Simulation summary

Within HSE12s, ScY2ZnN [P4/mmm] is found to have an electronic density of states near the Fermi level (within about 0.4 eV) of 0.444 states/eV per atom and a highest phonon frequency at q = 0 for the cell used in the calculation of 518.9 cm-1. Within r2SCAN, Sn2Ag5Cu [Pm] is found to have a shortest Ag–neighbor distance in the first coordination shell of 2.833 Å and a maximum first-shell Ag–neighbour separation r_max of 3.070 Å. Within r2SCAN, Co6Ge2P [P-62m] is found to have a logarithmic derivative of the magnetic moment with respect to volume of 0.82. Within r2SCAN, Gd7O12 [R-3] is found to have a Gd 5d partial density of states at the Fermi level per eV per Gd atom of 0.043, a Gd 4f partial density of states at the Fermi level per eV per Gd atom of 0.14 and an O 2p partial density of states at the Fermi level per eV per O atom of 0.66. Within r2SCAN, TiNi2Pd [P4/mmm] is found to have a 3d orbital population per Ti atom (occupied states) of 2.8, an occupied Ti 3d band center relative to the Fermi level of -3.29 eV, a 3d orbital population per Ni atom (occupied states) of 8.9, an occupied Ni 3d band center relative to the Fermi level of -2.46 eV, a 4d orbital population per Pd atom (occupied states) of 9.2 and an occupied Pd 4d band center relative to the Fermi level of -4.66 eV. Within r2SCAN, CaLaPt2Si2 [P-3m1] is found to have an imaginary part of the interband dielectric function at 0.5 eV of 64, an imaginary part of the interband dielectric function at 0.75 eV of 30, an imaginary part of the interband dielectric function at 1 eV of 18, an imaginary part of the interband dielectric function at 1.25 eV of 20, an imaginary part of the interband dielectric function at 1.5 eV of 17 and an imaginary part of the interband dielectric function at 2 eV of 11. Within r2SCAN, BaSn2 [Fd-3m] is found to have a shear modulus of elasticity of 24.9 GPa, a Young's modulus of elasticity of 61.7 GPa, a Poisson's ratio σ of 0.24, a mass per unit volume of 6.47 g/cm3, a bulk modulus (K) of 39.6 GPa and a universal anisotropy index (5G_V/GR + KV/KR − 6) of 0.00. Ag2BaSiTe2S2 [Fmm2] was studied in r2SCAN+rVV10 shifted to the HSE06 gap, where its computed excess of the optical onset over the energy gap equals 0.77 eV, its direct optical absorption onset E_onset at 10 μm⁻¹ equals 3.08 eV, its α_direct at λ = 589 nm equals 0.071 per μm and its limiting efficiency of a 0.5-micrometre-thick solar cell based on the direct absorption spectrum equals 9.5 %. Within r2SCAN, CoMnY2Si2C [Cm] (remark: metallic, and in good metals electrons carry most of the heat) is found to have a bulk-to-shear modulus ratio of 1.41, a vl of 6.37 km/s, a transverse acoustic velocity of 3.84 km/s, an average sound speed v_avg of 4.25 km/s, a Debye temperature of 505 K and a minimal lattice thermal conductivity (k_min) of 1.2 W m-1 K-1. Ca(N3)2·2H2O [P21/c] was studied in r2SCAN+rVV10, where its shear modulus of elasticity equals 20.5 GPa, its Young's modulus of elasticity equals 53.4 GPa, its Poisson's ratio σ equals 0.30, its mass per unit volume equals 2.08 g/cm3, its bulk modulus (K) equals 40.9 GPa and its universal anisotropy index (5G_V/GR + KV/KR − 6) equals 1.2. Within r2SCAN+U and HSE06, Cr2CaO4 [Pmmn] is found to have a static dielectric constant κ of 10. Within r2SCAN+rVV10, a film of Fm-3m Cu(110) on Pbcm PbO(100) is found to have a smallest cross-interface atomic separation of 2.65 Å and an interface dipole Δ of 1.22 eV. Within r2SCAN, Gd3SbO3 [C2/m] is found to have a mass per unit volume of 7.89 g/cm3, an E_compound − E_competing phases of 13 meV per atom and a cohesion energy of 6.34 eV/atom. AlRh3Mg2 [Cmmm] was studied in r2SCAN, where its atomic volume equals 14 Å3/atom. Within r2SCAN+rVV10, Y3SbP [Pnma] is found to have a DOS at EF with SOC of 0.55 per eV per atom. Within r2SCAN's bands fitted to HSE06's (with spin-orbit coupling), RuSbAs [P21/c] (temperature: 600, bands: hse06, carriers: electrons, doping: 19) is found to have a HSE06+SOC band gap of the bands used of 0.75 eV. RuLiF4 [P21/c] was studied in r2SCAN, where its magnetic moment equals 0.2 μ_B/atom. Within phonons alone in PBEsol, with the spins held in order, at 300 K, Gd2Mn2Ni5Cu3 [Cmcm] is found to have a mean free path of conduction electrons at 300 K limited by lattice vibrations alone of 10.0 nm and a phonon-limited electrical resistivity at 300 K of 27.12 μΩ·cm. AuYBa2O6 [Fm-3m] was studied in r2SCAN, where its barium phonon band centre equals 98 cm-1, its yttrium phonon band centre equals 208 cm-1, its gold phonon band centre equals 211 cm-1 and its oxygen phonon band centre equals 386 cm-1. Within RPBE against the same mixture relaxed again, Al3Ru4Ta [Im-3m] (compare: mixture) is found to have an energy above the competing-phase mixture (RPBE) of 23 meV per atom. Within optPBE-vdW, B6P2AsSb3 [P3m1] is found to have a computed band gap of 0.2 eV. Sn_Ba in SnBa5Te6 [C2/m] (Wyckoff site 4g, x = 0, y = 0.33, z = 0) was studied in r2SCAN+rVV10 with HSE06 band edges (remark: further charges may be stable), where its donor level (+/0) above Ev equals 0.40 eV and its donor level (+/0) below Ec equals 1.90 eV. Within r2SCAN, TaLaMg2Se6 [R-3] (remark: without LO-TO splitting) is found to have a highest-frequency Γ mode without LO–TO splitting of 242 cm-1. an Al3Ni2La(111) slab [Cmcm] (top layer La, then Ni) was studied in r2SCAN, where its vacuum work function equals 3.4 eV. Within r2SCAN, Ni8Zr3Sc [R3m] is found to have a density of electronic states at εF of 0.73 per eV per atom. In2Au2PdNiZr2 [P-4m2] was studied in r2SCAN, where its single-crystal elastic constant C11 equals 205 GPa, its single-crystal elastic constant C12 equals 93.6 GPa, its single-crystal elastic constant C13 equals 139 GPa, its single-crystal elastic constant C33 equals 156 GPa, its single-crystal elastic constant C44 equals 49.8 GPa and its single-crystal elastic constant C66 equals 10.9 GPa. BaSF [C2/m] (T/K = 300) was studied in r2SCAN, where its median mean free path of heat-carrying phonons equals 16 nm, its median speed of heat-carrying phonons equals 2.0 km/s and its thermal-conductivity-weighted median phonon lifetime equals 7.6 ps. HfMgO3 [R3c] was studied in GW (G0W0@r2SCAN), where its computed band gap equals 7.7 eV. Ti4C2SbS [P-6m2] was studied in r2SCAN, where its principal EFG component Vzz at the S site equals 1.93 ×10²¹ V/m², its asymmetry parameter η of the S EFG tensor equals 0.00, its absolute value of eQV_zz/h at the sulfur nucleus equals 3.23 MHz and its highest pure quadrupole resonance frequency of sulfur equals 1.62 MHz. V2InBiO8 [P-3m1] was studied in r2SCAN, where its electron eff. mass (ab plane) equals 1.5 m_0. Within r2SCAN, RuFe3V4 [P4/mmm] is found to have an imaginary part of the interband dielectric function at 3 eV of 27 and an imaginary part of the interband dielectric function at 5 eV of 11. Pb3TlCa4 [P4/mmm] was studied in r2SCAN, where its shortest Ca–Tl distance equals 3.32 Å and its shortest Ca–Pb distance equals 3.35 Å.